Computed values

We ran r2SCAN+rVV10 on Br6LaPbTl (P-31c) and found that its electrons per atom (filled shells, La 5d) is 1.6, its electrons per atom (filled shells, La 4f) is 0.2, its band centre from the valence band top (filled shells, La 4f) is -1.32 eV, its electrons per atom (filled shells, Br 4p) is 5.4 and its band centre from the valence band top (filled shells, Br 4p) is -1.77 eV. When Cd7InP16 (P1) (carriers: holes) is calculated with HSE06 without spin-orbit coupling, averaged at 300 K, over all directions, the mean hole mass in HSE06 without spin-orbit coupling is 1.07 mₑ. When AgMg4Rh (P4/mmm) is calculated with N12, the density of states within about 0.2 eV of the Fermi level is 0.296 states/eV per atom, the shear modulus (Hill average) is 36.18 GPa, the Young's modulus (Hill average) is 92.07 GPa, the elastic constant C11 is 101.6 GPa, the elastic constant C12 is 61.76 GPa and the elastic constant C13 is 54.83 GPa. We ran HSE06 on HC(NH2)2FeS2 (P-1) and found that its calculated least direct gap is 2.98 eV. When Mg3N3P (P63/mmc) (P = 3 GPa) is calculated with AM05, the volume is 13.0 Å³/atom. When YGe on c-BN(110) is calculated with r²SCAN, the interface energy is 2.57 J/m². We ran r²SCAN on Cu3La3Pd (Imm2) and found that its nearest neighbours (Cu–Cu) is 2.53 Å, its nearest neighbours (Pd–Cu) is 2.55 Å, its nearest neighbours (La–Cu) is 2.95 Å and its nearest neighbours (La–Pd) is 2.96 Å. When O5UW (P2221) is calculated with r²SCAN, the shear modulus is 70 GPa and the Young's modulus is 180 GPa. When MgMoZr2 (P4/mmm) is calculated with r²SCAN (remark: metallic, and in good metals electrons carry most of the heat), the electronic thermal conductivity by Wiedemann Franz at 300 K is 18 W/(m K), the bulk over shear modulus is 3.13, the longitudinal sound speed is 4.50 km/s, the transverse sound speed is 2.13 km/s, the mean sound speed is 2.39 km/s, the Debye temperature is 260 K and the minimum lattice thermal conductivity is 0.65 W/(m K). We ran HSEsol on C2GeSi3 (Cmc21) and found that its calculated smallest direct gap is 2.079 eV. When a MnP-type iridium monosilicide(100) slab (Pnma) (terminated by a half-occupied layer of Ir over Si) is calculated with r²SCAN, the surface energy is 2.75 J/m2. When lutetium titanate (Lu2Ti2O7) (P21) is calculated with r²SCAN, the elastic constant (C44) is 68.6 GPa, the elastic constant (C55) is 91.5 GPa, the elastic constant (C66) is 106 GPa, the elastic constant (C15) is -0.6 GPa, the elastic constant (C25) is 0.6 GPa and the elastic constant (C35) is -1.1 GPa. We ran r2SCAN+U on Na3VSi4O11·H2O (P-1) and found that its other spins edge below the valence band top is 2.24 eV and its other spins edge above the conduction band bottom is 1.23 eV. We ran r²SCAN on CeEr3S6 (P21/m) (300 K) and found that its cubic forces at classical thermal displacements percent of harmonic is 17, its four phonon percent of heat carrying phonons scattering is 4 and its tunnelling percent of conductivity is 6. When a lanthanum disilicide/3C-SiC(110) Schottky contact is calculated with r²SCAN, the interface energy is 2.01 J/m². When K3La2DyTe6 (C2/m) is calculated with r2SCAN+rVV10, the field gradient Vzz (La) is 1.83 ×10²¹ V/m², the field gradient's asymmetry (La) is 0.01, the quadrupole coupling size (La) is 9.12 MHz and the highest NQR line (La) is 1.95 MHz.